Simulation summary

r²SCAN gives tetragonal LaFe2Ga2B in P4/mmm, tetragonal a La 5d PDOS at E_F (states/eV/La atom) of 0.70, a La 4f PDOS at E_F (states/eV/La atom) of 0.040, a Fe 3d PDOS at E_F (states/eV/Fe atom) of 0.40, a Ga 4s PDOS at E_F (states/eV/Ga atom) of 0.012, a Ga 4p PDOS at E_F (states/eV/Ga atom) of 0.16 and a B 2p PDOS at E_F (states/eV/B atom) of 0.080.

GGA-PBEsol gives the (110) facet of tetragonal Ti5In4 in I4/mmm, tetragonal (t_film = 7.1 Å) a D(E) averaged from about 0.2 eV below to about 0.2 eV above E_F of 1.341 states/eV per atom.